* KGeI3 (space group Cc): r2SCAN with spin-orbit coupling valence-band-edge spin splitting calculated with r²SCAN 10 meV, r2SCAN spin splitting at the conduction band minimum 9 meV, CBM Rashba splitting parameter calculated with r²SCAN 0.08 eV Å, r²SCAN single-axis weight of the spin polarisation at the bottom of the conduction band 74 %, overall proportion of CBM spin polarization along one axis from r2SCAN 74 %
* SrBiO₂I (space group I4mm): r2SCAN with spin-orbit coupling valence-band-edge spin splitting calculated with r²SCAN 0.000 meV, r2SCAN Rashba coefficient αR at the valence band maximum 0.00 eV Å, r2SCAN spin splitting at the conduction band minimum 404 meV, CBM Rashba splitting parameter calculated with r²SCAN 1.71 eV Å, r²SCAN single-axis weight of the spin polarisation at the bottom of the conduction band 50 %